cubic In$_{3}$GaAs$_{4}$ (P-43m) / AM05 / unit cell volume (8 atoms) 218.3 Å³ / volume per atom 27.28 Å³
cubic Ta$_{12}$SnRh$_{3}$ (Fm-3) / r²SCAN / unit cell volume 1115 Å³ / number of formula units Z 4
hexagonal TiWAl (P-6m2) / GGA-PBEsol / unit cell volume (3 atoms) 46.61 Å³ / volume per atom 15.54 Å³
monoclinic Ca$_{2}$YNbO$_{6}$ (P2$_{1}$/c) / r²SCAN / unit cell volume 261.4 Å³ / number of atoms in the cell 20
Tl3AsO4 (P63) / r²SCAN / unit cell volume (Z = 2) 344.2 Å³
tetragonal Nb$_{4}$FeP (P4/nbm) / r²SCAN / unit cell volume 189.1 Å³ / number of atoms in the cell 12 / volume per atom 15.76 Å³
orthorhombic PuTc$_{2}$O$_{7}$ (Cmc2$_{1}$) / r²SCAN / unit cell volume (Z = 4) 506.8 Å³ / volume per atom 12.67 Å³
trigonal Ba$_{5}$Sr$_{2}$Ca$_{2}$ (P-3m1) / r²SCAN / unit cell volume (9 atoms) 513.0 Å³ / volume per atom 57.00 Å³
rhombohedral RbGdO$_{2}$ (R-3m) / r²SCAN / unit cell volume (hexagonal axes, Z = 3) 212.5 Å³ / volume per atom 17.71 Å³
vacancy-ordered double perovskite cesium hexachlorotellurate (Fm-3m) / HSE / unit cell volume 1233 Å³ / number of formula units Z 4
Sn3N4 (P31c) / DFT-LDA / unit cell volume (28 atoms) 463.6 Å³
hexagonal ScMnAs (P-62m) / r²SCAN / unit cell volume (9 atoms) 151.6 Å³
monoclinic LiSbS$_{2}$ (C2/c) / DFT-LDA (remark: doubtful) / unit cell volume (16 atoms) 307.3 Å³
triclinic Ca$_{5}$Dy$_{3}$Mn$_{3}$Ti$_{5}$O$_{24}$ (P1) / HSE / unit cell volume 446.4 Å³ / number of formula units Z 1
rhombohedral KLi$_{2}$As (R-3m) / r²SCAN / unit cell volume (hexagonal axes) 282.1 Å³ / number of atoms in the cell 12
MgZnSiO4 (Imma) / rigid-ion Morse (force field) / unit cell volume (28 atoms) 266.8 Å³ / volume per atom 9.527 Å³
monoclinic Mg$_{2}$GeSiN$_{4}$ (Pc) / GGA-PBEsol / unit cell volume (16 atoms) 179.2 Å³ / volume per atom 11.20 Å³
cubic Sc$_{2}$ZnAl (Fm-3m) / SOGGA / unit cell volume 294.6 Å³ / number of formula units Z 4 / volume per atom 18.41 Å³
tetragonal Sr$_{4}$NiAu (P4/mmm) / HSE / unit cell volume 217.3 Å³ / number of formula units Z 1
tetragonal Mg$_{2}$Ti$_{2}$Ir$_{2}$InAl (P-4m2) / GGA-PBEsol / unit cell volume 124.6 Å³ / number of formula units Z 1
monoclinic LaInTeSe (Pm) / r²SCAN / unit cell volume 352.3 Å³ / number of atoms in the cell 12
rutile titania / GGA-PBEsol / unit cell volume (6 atoms) 62.06 Å³
tetragonal VSiP (P4/nmm) / r²SCAN / unit cell volume (6 atoms) 79.26 Å³ / volume per atom 13.21 Å³
trigonal GeS (germanium(II) sulfide) (P3m1) / rev-vdW-DF2 / unit cell volume 46.92 Å³ / number of atoms in the cell 2